Crystal	Space group	Theory	Net magnetic moment [μB/formula unit]
rhombohedral F6InSc	R-3	r2SCAN	0.00
tetragonal Ba2CeO6U	I4/m	r2SCAN+U	0.00
tetragonal Ga6MoNb	P4/mmm	HSE06	0.96
monoclinic Mn6O19Ra7	C2/m	r2SCAN	0.00
tetragonal Ge2Rh2Th	I4/mmm	HSE06	0.00
tetragonal Hf6HgOs5	P4/mmm	PBEsol	0.00
orthorhombic CaMoO7W	Pma2	r2SCAN	0.00
tetragonal Nb3TaTi2	P4mm	PBE	0.00